Pt3Ag2Cu (P-3m1, no. 164)
functional: HSE
volume of the unit cell: 91.57 Å³
number of atoms in the cell: 6
volume per atom: 15.26 Å³

Na2HfZr3N6 (Cm)
functional: r²SCAN
cell volume V: 308.3 Å³
number of atoms in the cell: 24
volume per atom: 12.85 Å³

Bi2O3 (P62)
functional: r²SCAN
unit cell volume: 333.3 Å³
number of atoms in the cell: 15

NiZnAl4 (I41/amd, no. 141)
functional: BEEF-vdW
cell volume V: 397.1 Å³
number of atoms in the cell: 24
volume per atom: 16.54 Å³

Rb2CdNp3O12 (C2/c, no. 15)
functional: r²SCAN
unit cell volume (Z = 4): 1333 Å³

HfZr2GeO8 (Pm, no. 6)
functional: SevenNet-l3i5 (machine-learned potential)
conventional cell volume (Z = 1): 239.8 Å³

BaSc4Al5 (P4/mmm, no. 123)
functional: GGA-PBEsol
unit cell volume (Z = 1): 210.0 Å³

Nb2Au3 (I4/mmm)
functional: r²SCAN+rVV10
volume of the unit cell: 172.3 Å³
number of atoms in the cell: 10

TiTaWRu (P4mm)
functional: r²SCAN
cell volume: 62.91 Å³
number of formula units Z: 1

SiBiSe3 (P-31m, no. 162)
functional: rVV10
volume of the unit cell (Z = 2): 282.9 Å³

bcc Fe (Im-3m)
functional: GGA-PBE
unit cell volume: 22.68 Å³
number of atoms in the cell: 2
volume per atom: 11.34 Å³

Mn2Pd3 (Cmmm)
functional: r²SCAN
unit cell volume (20 atoms): 296.0 Å³
volume per atom: 14.80 Å³

ZnCdTe2 (P-4m2, no. 115)
functional: GGA-PBEsol
remark: doubtful
cell volume: 122.8 Å³
number of formula units Z: 1
volume per atom: 30.71 Å³

AgPtMnF6 (Cc, no. 9)
functional: PBE+U
unit cell volume (Z = 4): 526.3 Å³

ZnO (P42/mnm)
functional: GGA-PBEsol
unit cell volume (Z = 4): 99.60 Å³

In6AlAs6Sb (R3m, no. 160)
functional: MACE-MPA-0 (machine-learned potential)
cell volume V (hexagonal axes): 1242 Å³
number of atoms in the cell: 42
volume per atom: 29.58 Å³

L12 PtPd3
functional: PET-OMat-S (machine-learned potential)
unit cell volume (4 atoms): 61.30 Å³

TiPdAl5 (P4/mmm, no. 123)
functional: SevenNet-0 (machine-learned potential)
unit-cell volume: 115.2 Å³
number of formula units Z: 1

MgSnCl6 (R-3, no. 148)
functional: HSE
conventional cell volume (hexagonal axes, Z = 3): 582.4 Å³

Rb3Ca2Br6F (I4/mmm, no. 139)
functional: r²SCAN+rVV10
unit cell volume: 828.5 Å³
number of atoms in the cell: 24
volume per atom: 34.52 Å³

Ra2GaNbO6 (Fm-3m, no. 225)
functional: r²SCANh
cell volume (40 atoms): 542.4 Å³

Cs2KRbS2 (P-4m2, no. 115)
functional: r²SCAN
cell volume: 247.9 Å³
number of formula units Z: 1

BaSeI (Immm, no. 71)
functional: GGA-PBEsol
unit cell volume (12 atoms): 475.2 Å³

Y2ZnAl (P4/mmm)
functional: GGA-PBEsol
unit cell volume: 89.13 Å³
number of formula units Z: 1